Calculated properties

Crystal & Symmetry & System & Theory & Remark & (0/2+) defect level above the top of the valence band [eV] & (0/2+) defect level below the bottom of the conduction band [eV] & Acceptor ionization energy (-/0) [eV] & (-/0) defect level below the bottom of the conduction band [eV] \\
\hline
Mg$_{3}$Te$_{2}$Se & Cc, No. 9 & Se vacancy & r²SCAN+rVV10 with HSE06 band edges & further charges may be stable & 1.45 & 1.75 & 2.95 & 0.26 \\